Computed values

tantalum cobalt phosphide (TaCoP) (Pnma, #62) by DFT (LDA) → net moment per formula unit 0.00 μB
Th3Cu4Sn2 (P-3m1) by DFT-r2SCAN → net moment per formula unit 0.00 μB
vanadium molybdenum selenide (V2MoSe6) (P-6m2, #187) by MS-B86bl (remark: another spin order may be lower) → net moment per formula unit 1.98 μB
Gd2NiZn3 intermetallic (Pmm2, #25) by DFT-PBEsol (remark: another spin order may be lower) → net moment per formula unit 14.42 μB
osmium zinc aluminum silicide (Os4ZnAl6Si) (P4mm, #99) by DFT-r2SCAN → net moment per formula unit 0.00 μB
calcium lanthanum rhodium germanide (CaLaRh2Ge2) (Pmma, #51) by DFT-r2SCAN → net moment per formula unit 0.00 μB
H4MnO2Cl2 (C2/m, #12) by DFT-HSE06 (remark: other calculations of this phase find no net moment) → net moment per formula unit 5.00 μB
zirconium tantalum titanium oxide (Zr2TaTiO8) (C222, #21) by DFT-HSE06 (remark: another spin order may be lower) → net moment per formula unit 1.00 μB